Calculated properties

HfSSe (P21/m) | PBE+D3(BJ) | cell volume V (6 atoms) 138.2 Å³
NbW₃ (Pm-3m, No. 221) | PET-OMat-S (machine-learned potential) | unit cell volume (4 atoms) 68.37 Å³ | volume per atom 17.09 Å³
Cd₅Rh₆Mn (Cmmm, No. 65) | r2SCAN | unit cell volume (24 atoms) 385.5 Å³
In₄PSb₃ (Cm, No. 8) | r2SCAN | unit cell volume 524.5 Å³ | number of formula units Z 2
CdRb₂F₄ (I4/mmm, No. 139) | MACE-MPA-0 (machine-learned potential) | cell volume V (Z = 2) 289.4 Å³ | volume per atom 20.67 Å³
PdTe (P4₂/m, No. 84) | r2SCAN+rVV10 | cell volume V 385.3 Å³ | number of formula units Z 8
CuPtCl5 (C2/c) | r2SCAN+U+rVV10 | unit-cell volume (28 atoms) 648.2 Å³
Al₄ZnS₇ (Pmn2₁, No. 31) | r2SCAN+rVV10 | volume of the unit cell 577.9 Å³ | number of atoms in the cell 24
C12H10Cl2CdN2O4 (P-1) | SevenNet-0+D3(BJ) (machine-learned potential) | unit-cell volume (31 atoms) 352.4 Å³
zinc-blende SnC (F-43m) | r2SCAN | unit cell volume (Z = 4) 128.9 Å³ | volume per atom 16.11 Å³
PbSe₂ (Pa-3, No. 205) | rev-vdW-DF2 | conventional cell volume 387.3 Å³ | number of atoms in the cell 12
PtPd3Se8 (C2/m) | rev-vdW-DF2 | cell volume V (24 atoms) 482.5 Å³
AgIn (Pm) | PET-MAD-S 1.6 (machine-learned potential) | conventional cell volume (10 atoms) 208.1 Å³
InCoFeTi (F-43m, No. 216) | r2SCAN | unit-cell volume (Z = 4) 217.2 Å³ | volume per atom 13.57 Å³
In₂PSb (P3m1, No. 156) | PBEsol | unit cell volume 119.3 Å³ | number of formula units Z 1
AlNi₃Ti₂ (P-3m1, No. 164) | PBE | cell volume V (6 atoms) 79.14 Å³
CeFe2Zn3 (P6/mmm) | PBEsol (remark: doubtful) | cell volume V (6 atoms) 91.32 Å³
SnHgLi₂Se₄ (I-42m, No. 121) | r2SCAN+rVV10 | conventional cell volume 411.5 Å³ | number of atoms in the cell 16
CoNbTa (Fmmm, No. 69) | r2SCAN | unit-cell volume (Z = 8) 368.4 Å³
Sr2S3 (I41md) | r2SCAN | conventional cell volume (20 atoms) 504.9 Å³ | volume per atom 25.25 Å³
Ca2YP (P4/nmm) | r2SCAN+rVV10 | unit cell volume (8 atoms) 264.9 Å³
InZnPt₂Mg₂ (P-4m2, No. 115) | HISS | cell volume 119.7 Å³ | number of formula units Z 1
HgTiO3 (R-3c) | r2SCAN+rVV10 | conventional cell volume (hexagonal axes) 339.6 Å³ | number of atoms in the cell 30
NbLaO₄ (I4₁/amd, No. 141) | HSE06 | unit cell volume (Z = 4) 394.2 Å³
Sn₂CuAu (R3, No. 146) | PBE | unit cell volume (hexagonal axes) 779.1 Å³ | number of atoms in the cell 36 | volume per atom 21.64 Å³
MgVO2 (R-3m) | r2SCAN+U | unit cell volume (hexagonal axes, 12 atoms) 115.9 Å³
TiPb₃O₅ (P2₁, No. 4) | r2SCANh | unit cell volume 324.4 Å³ | number of formula units Z 2
Co₂Y₅ (C2/c, No. 15) | r2SCAN | volume of the unit cell 711.5 Å³ | number of atoms in the cell 28
UAs (Pm-3m, No. 221) | PBEsol | conventional cell volume 41.00 Å³ | number of atoms in the cell 2
monoclinic AgO | HSE06 | unit cell volume 111.9 Å³ | number of formula units Z 4
K2CsNbO4 (I-4) | PBEsol | volume of the unit cell (Z = 2) 368.0 Å³ | volume per atom 23.00 Å³
KLi6IrO6 (R-3m) | r2SCAN | volume of the unit cell (hexagonal axes) 409.9 Å³ | number of formula units Z 3 | volume per atom 9.760 Å³